First-principles data

| crystal | theory | vertical distance across the interface [Å] |
|---|---|---|
| Pd(001) bonded to BaO-ended BaZrO₃(001) | r²SCAN+rVV10 | 2.37 |
| Cu₃Au(111) bonded to anatase-type TiO₂(101) | r²SCAN+rVV10 | 2.07 |
| Al(001) bonded to AlF₃(101̄0) | r²SCAN+rVV10 | 2.85 |
| Ag(111) on AlF3(01−12) (rhombohedral trifluoride structure) | r²SCAN+rVV10 | 2.40 |
| Mo(110) bonded to VC(110) | r²SCAN+rVV10 | 1.59 |
| Ca(001) bonded to C49-type TiSi₂(010) | r²SCAN+rVV10 | 1.77 |
| TiN(001) on RuO2(110) (rutile structure) | r²SCAN+rVV10 | 1.73 |
| Ti(0001) bonded to ZnF₂(110) | r²SCAN+rVV10 | 1.19 |
| Ag(001) bonded to Pb-ended PbTiO₃(100) | r²SCAN+rVV10 | 2.70 |
| Ag(111) bonded to MoO₃(100) | r²SCAN+rVV10 | 2.11 |
| Ni(001) bonded to Si₂N₂O(010) | r²SCAN+rVV10 | 1.60 |
| Sn(100) on SiC(110) (zinc blende structure) | r²SCAN+rVV10 | 2.08 |
| Ag(001) on Mo2C(101) (ζ-Fe2N structure) | r²SCAN+rVV10 | 1.90 |